formula; symmetry; theory; result
PdO2; Pnnm; r²SCAN; "C11 252 GPa; C12 187 GPa; C13 146 GPa; C22 290 GPa; C23 141 GPa; C33 401 GPa"
AgPdV2S4; P-3m1; r²SCAN; "C11 122 GPa; C12 12.3 GPa; C13 52.1 GPa; C33 362 GPa; C44 19.3 GPa; C14 0.1 GPa"
CeRhAs; Pnma; r²SCAN; "C11 113 GPa; C12 55.1 GPa; C13 72.7 GPa; C22 171 GPa; C23 150 GPa; C33 210 GPa"
InAsTe3; P21/m; r²SCAN+rVV10; C46 -0.8 GPa
SrMg5Zn2; Immm; r²SCAN; "C11 45.5 GPa; C12 28.5 GPa; C13 32.7 GPa; C22 81.3 GPa; C23 14.7 GPa; C33 69.5 GPa"
Nb2SiTe4; P21/c; r²SCAN+rVV10; C46 2.5 GPa
RbHSeO4; P1; r²SCAN; "C45 -0.2 GPa; C46 1.4 GPa; C56 0.0 GPa"
MnSnS4; P2/m; r²SCAN+rVV10; C46 -2.8 GPa
Ba2Ca2Ga3; C2/m; r²SCAN; "C11 50.4 GPa; C12 12.7 GPa; C13 11.2 GPa; C22 30.8 GPa; C23 16.9 GPa; C33 45.4 GPa"
Y5PtIn4; P4/mmm; r²SCAN; "C11 92.3 GPa; C12 53.6 GPa; C13 60.2 GPa; C33 83.5 GPa; C44 45.3 GPa; C66 41.5 GPa"
ZnC2O4; P21/c; r²SCAN; C46 -1.1 GPa
Mg4Pd2Ga5; P2/m; r²SCAN; "C44 33.1 GPa; C55 32.5 GPa; C66 26.1 GPa; C15 -0.7 GPa; C25 0.4 GPa; C35 -1.7 GPa"
ScZnGe2; I4/mmm; r²SCAN; "C11 168 GPa; C12 48.6 GPa; C13 62.1 GPa; C33 111 GPa; C44 45.0 GPa; C66 62.0 GPa"
Sc8PtAg2; C2/m; r²SCAN; C46 0.2 GPa
CH7F5N6O2S; P-1; r²SCAN+rVV10; "C11 25.5 GPa; C12 12.0 GPa; C13 16.1 GPa; C22 23.2 GPa; C23 12.4 GPa; C33 48.0 GPa"
SmTiO3Cl; C2/m; r²SCAN; "C11 184 GPa; C12 75.6 GPa; C13 69.2 GPa; C22 179 GPa; C23 54.8 GPa; C33 124 GPa"